First-principles data

TaVW (Imma)
functional: DFT-r2SCAN
⟨q_Bader⟩(Ta): 0.78 e
⟨q_Bader⟩(V): 0.47 e
⟨q_Bader⟩(W): -1.25 e

ZrNi2Zn (Fm-3m)
functional: DFT-r2SCAN
⟨q_Bader⟩(Zr): 1.55 e
⟨q_Bader⟩(Ni): -0.75 e
⟨q_Bader⟩(Zn): -0.05 e

Ga2TeSe2 (Cc)
functional: r2SCAN+rVV10
⟨q_Bader⟩(Ga): 0.94 e
⟨q_Bader⟩(Te): -0.44 e
⟨q_Bader⟩(Se): -0.72 e

Ta4CN (C2/m)
functional: DFT-r2SCAN
⟨q_Bader⟩(Ta): 0.96 e
⟨q_Bader⟩(C): -2.02 e
⟨q_Bader⟩(N): -1.84 e